Simulation summary

At the PBE level, Pt2Si (I4/mmm) shows a cell volume (6 atoms) of 95.21 Å³.